Calculated properties

* WO3 (P4/nmm): DFT-PBE cell volume (Z = 2) 112.7 Å³, volume per atom 14.09 Å³
* SnScMg2 (No. 123): WC cell volume (4 atoms) 86.24 Å³
* Ti3C2Sb (No. 194): DFT (r2SCAN) cell volume (12 atoms) 159.1 Å³
* TiSn5O12 (P-421m): hybrid DFT (HSE06) cell volume (Z = 2) 422.3 Å³
* Pu3AcK2O12 (No. 166): DFT (r2SCAN) cell volume (hexagonal axes) 922.3 Å³, number of formula units Z 3
* InLaN2 (No. 123): DFT (r2SCAN) cell volume 64.05 Å³, number of atoms in the cell 4
* Sn2Zr3Ba3C2 (No. 115): PET-MAD-S 1.6 (machine-learned potential) cell volume 259.3 Å³, number of atoms in the cell 10, volume per atom 25.93 Å³
* Cs2W3O9(TeO3) (P63): revPBE+D3 cell volume (36 atoms) 598.3 Å³
* BiHf (No. 194): OFR2 cell volume 203.7 Å³, number of formula units Z 4
* Os2Y3O10 (No. 2): DFT (r2SCAN) cell volume 177.9 Å³, number of formula units Z 1, volume per atom 11.86 Å³
* BaCa3 (Fm-3m): MACE-MPA-0 (machine-learned potential) cell volume 742.2 Å³, number of atoms in the cell 16
* LiAu (No. 198): r²SCAN+SOC cell volume (8 atoms) 120.7 Å³, volume per atom 15.09 Å³
* InAlPt6 (No. 225): hybrid DFT (HSE06) cell volume 491.4 Å³, number of formula units Z 4
* NiNbTiSi3 (No. 38): DFT-PBEsol cell volume (12 atoms) 165.6 Å³, volume per atom 13.80 Å³
* Nb3Pd2 (I4/mmm): SevenNet-l3i5 (machine-learned potential) cell volume (10 atoms) 169.1 Å³
* Zn4Sn2SiGeN8 (P1): DFT-PBE cell volume 199.6 Å³, number of formula units Z 1
* TaSe5 (No. 63): rVV10 cell volume 616.9 Å³, number of formula units Z 4
* Ba6Sr7HgO28 (No. 2): DFT (r2SCAN) cell volume (42 atoms) 656.5 Å³
* AlSc3Te6 (No. 36): r²SCAN+rVV10 cell volume (Z = 4) 1155 Å³
* CdNiCs6O2 (No. 187): DFT-PBE cell volume 445.9 Å³, number of atoms in the cell 10
* In2PtBa (No. 63): DFT (r2SCAN) cell volume (Z = 4) 433.3 Å³
* PdF4 (No. 64): r²SCAN+D3(BJ) cell volume 237.9 Å³, number of atoms in the cell 20, volume per atom 11.89 Å³
* alpha-Bi2O3 (No. 14): optB86b-vdW cell volume 330.2 Å³, number of formula units Z 4, volume per atom 16.51 Å³
* PbBa2F6 (No. 71): MS0 cell volume 341.5 Å³, number of formula units Z 2
* HgCd4S3Se2 (No. 160): Stillinger-Weber (force field) cell volume (hexagonal axes) 780.0 Å³, number of formula units Z 3
* GaInSc4Y2C2 (No. 139): PET-OMAD-S (machine-learned potential) cell volume 389.3 Å³, number of formula units Z 2, volume per atom 19.46 Å³
* AgLiH2O2 (No. 28): DFT-PBEsol cell volume 110.9 Å³, number of formula units Z 2
* PbInI2Br (No. 8): r²SCAN+rVV10 cell volume (20 atoms) 784.0 Å³
* CdSn4S5 (I4/mmm): PET-MAD-S 1.6 (machine-learned potential) cell volume 495.1 Å³, number of atoms in the cell 20, volume per atom 24.76 Å³
* Hg4BeSe5 (I-4): r²SCANh cell volume (20 atoms) 523.6 Å³
* Cu2Hg2SnSe5 (Cc): r²SCAN+rVV10 cell volume (Z = 4) 1006 Å³, volume per atom 25.15 Å³
* Ag2B2S3Se (No. 5): DFT (r2SCAN) cell volume 268.7 Å³, number of formula units Z 2